Simulation summary

Calculations on CaMgIr₄ (space group F-43m, No. 216) with r2SCAN meta-GGA yield an elastic constant (C11) of 249 GPa, an elastic constant (C12) of 166 GPa and an elastic constant (C44) of 88.7 GPa.
With r2SCAN meta-GGA, we obtain for Th8Al4H11 (space group P-42m) a states at Fermi level with spin-orbit coupling of 0.27 per eV per atom.
With r2SCAN meta-GGA, we obtain for bismuth orthotantalate (BiTaO₄) (space group Pnna, No. 52) a highest phonon frequency of 902 cm-1, a mean phonon frequency of 330 cm-1, a Debye temperature of the mean phonon frequency of 633 K, a widest phonon gap of 0 cm-1, a zero point energy of 61.3 meV/atom and an isochoric specific heat at 298 K of 0.259 J/(g K).
With r2SCAN meta-GGA, we obtain for YAg₂ (space group Imma, No. 74) an electrons per atom (filled shells, Y 4d) of 2.1, a band centre from the Fermi level (filled shells, Y 4d) of -2.08 eV, an electrons per atom (filled shells, Ag 4d) of 9.8 and a band centre from the Fermi level (filled shells, Ag 4d) of -5.16 eV.
With r2SCAN meta-GGA, we obtain for Co2IrSn (space group P21/m) a net magnetic moment of 0.00 μB/atom.
Calculations on a H interstitial in Ba₂FeUO₆ (space group Fm-3m, No. 225) with r2SCAN+U yield a binding energy of one added H atom of -0.71 eV, a volume that one added H atom takes up of 9.3 Å³ and a change of the cell's net moment with one H atom added of -1 μB.
Calculations on potassium lutetium double phosphate (K₃Lu(PO₄)₂) (space group P2₁/m, No. 11) with r2SCAN meta-GGA yield an elastic constant (C46) of 1.7 GPa.
Calculations on Ba₂Ir₃CuSb₄ (space group P-4m2, No. 115) with r2SCAN meta-GGA yield a plasma frequency of 3.94 eV, a rms Fermi velocity of 5.29 ×10⁵ m/s, a resistivity times mean free path of 17.3 ×10⁻¹⁶ Ω m², a lowest plasma frequency of 2.78 eV, a highest plasma frequency of 4.40 eV and a resistivity times mean free path along best axis of 13.7 ×10⁻¹⁶ Ω m².